Compound & Symmetry & Method & Remark & Result \\
\hline
Cd₄Te₃Se & Pmm2 & r²SCAN and r²SCAN+rVV10 & signs depend on the cell's orientation & ions' part of the Pockels coefficient (r42) 0.68 pm/V; ions' part of the Pockels coefficient (r23) 0.54 pm/V; ions' part of the Pockels coefficient (r51) -0.66 pm/V; ions' part of the Pockels coefficient (r13) -0.65 pm/V; ions' part of the Pockels coefficient (r33) -0.04 pm/V \\
Au₂O₃ & Fdd2 & r2SCAN & signs depend on the cell's orientation & ions' part of the Pockels coefficient (r33) 0.51 pm/V; ions' part of the Pockels coefficient (r23) 0.41 pm/V; ions' part of the Pockels coefficient (r42) -0.06 pm/V; ions' part of the Pockels coefficient (r51) 0.72 pm/V; ions' part of the Pockels coefficient (r13) 0.30 pm/V \\
Sr₂GeSe₂S₂ & Ama2 & r²SCAN and r²SCAN+rVV10 & signs depend on the cell's orientation & ions' part of the Pockels coefficient (r13) -0.77 pm/V; ions' part of the Pockels coefficient (r42) 0.19 pm/V; ions' part of the Pockels coefficient (r51) -0.30 pm/V; ions' part of the Pockels coefficient (r23) -0.26 pm/V; ions' part of the Pockels coefficient (r33) 0.19 pm/V \\
KLaSiS₄ & P2₁ & r²SCAN and r²SCAN+rVV10 & signs depend on the cell's orientation & ions' part of the Pockels coefficient (r12) 1.98 pm/V; ions' part of the Pockels coefficient (r32) 1.26 pm/V; ions' part of the Pockels coefficient (r61) 0.19 pm/V; ions' part of the Pockels coefficient (r52) -0.41 pm/V; ions' part of the Pockels coefficient (r22) 0.53 pm/V; ions' part of the Pockels coefficient (r43) 0.04 pm/V \\
BiInO₃ & R3c & r2SCAN & signs depend on the cell's orientation & ions' part of the Pockels coefficient (r13) 9.37 pm/V; ions' part of the Pockels coefficient (r51) 9.26 pm/V; ions' part of the Pockels coefficient (r33) 8.86 pm/V; ions' part of the Pockels coefficient (r22) 5.15 pm/V \\
SrAl₁₂O₁₉ & P6₃mc & r2SCAN & signs depend on the cell's orientation & ions' part of the Pockels coefficient (r33) 1.17 pm/V; ions' part of the Pockels coefficient (r51) -0.12 pm/V; ions' part of the Pockels coefficient (r13) 0.11 pm/V \\
MgCdS₂ & I4̄2d & r2SCAN & signs depend on the cell's orientation & ions' part of the Pockels coefficient (r63) -0.58 pm/V; ions' part of the Pockels coefficient (r41) -0.38 pm/V \\
Li2ZnSnS4 & Pc & r2SCAN & signs depend on the cell's orientation & ions' part of the Pockels coefficient (r11) -0.19 pm/V; ions' part of the Pockels coefficient (r21) -0.04 pm/V; ions' part of the Pockels coefficient (r62) 0.01 pm/V; ions' part of the Pockels coefficient (r31) -0.08 pm/V; ions' part of the Pockels coefficient (r53) -0.07 pm/V; ions' part of the Pockels coefficient (r42) 0.12 pm/V \\
Ba₇Cl₂F₁₂ & P6̄ & r2SCAN & signs depend on the cell's orientation & ions' part of the Pockels coefficient (r11) 0.30 pm/V; ions' part of the Pockels coefficient (r22) 0.18 pm/V \\
Mg₂Cd₂TeSe₃ & C2 & r²SCAN and r²SCAN+rVV10 & signs depend on the cell's orientation & ions' part of the Pockels coefficient (r61) -0.44 pm/V; ions' part of the Pockels coefficient (r43) 0.26 pm/V; ions' part of the Pockels coefficient (r32) 0.25 pm/V; ions' part of the Pockels coefficient (r12) -0.29 pm/V; ions' part of the Pockels coefficient (r41) 0.46 pm/V; ions' part of the Pockels coefficient (r52) 0.21 pm/V \\
Li₂SnTeO₆ & Pnn2 & r2SCAN & signs depend on the cell's orientation & ions' part of the Pockels coefficient (r13) 0.49 pm/V; ions' part of the Pockels coefficient (r51) 0.50 pm/V; ions' part of the Pockels coefficient (r42) -0.14 pm/V; ions' part of the Pockels coefficient (r23) 0.04 pm/V; ions' part of the Pockels coefficient (r33) 0.09 pm/V \\
Ag2SiS3 & Cmc21 & r2SCAN & signs depend on the cell's orientation & ions' part of the Pockels coefficient (r51) 2.38 pm/V; ions' part of the Pockels coefficient (r13) 1.17 pm/V; ions' part of the Pockels coefficient (r42) 0.80 pm/V; ions' part of the Pockels coefficient (r23) 0.59 pm/V; ions' part of the Pockels coefficient (r33) -1.35 pm/V \\
sillenite Bi₁₂SiO₂₀ & - & r2SCAN & signs depend on the cell's orientation & ions' part of the Pockels coefficient (r41) 2.76 pm/V \\
CdZnTe₂ & R3m & r²SCAN and r²SCAN+rVV10 & signs depend on the cell's orientation & ions' part of the Pockels coefficient (r33) -0.35 pm/V; ions' part of the Pockels coefficient (r22) 0.37 pm/V; ions' part of the Pockels coefficient (r51) 0.34 pm/V; ions' part of the Pockels coefficient (r13) 0.12 pm/V \\
AgGaGeSe4 & I-4 & r²SCAN and r²SCAN+rVV10 & signs depend on the cell's orientation & ions' part of the Pockels coefficient (r41) -1.49 pm/V; ions' part of the Pockels coefficient (r63) -0.43 pm/V; ions' part of the Pockels coefficient (r51) 0.42 pm/V; ions' part of the Pockels coefficient (r13) 0.22 pm/V \\
Cu₃VTe₃S & R3m & r2SCAN & signs depend on the cell's orientation & ions' part of the Pockels coefficient (r33) -0.45 pm/V; ions' part of the Pockels coefficient (r22) 0.44 pm/V; ions' part of the Pockels coefficient (r13) 0.61 pm/V; ions' part of the Pockels coefficient (r51) 0.02 pm/V \\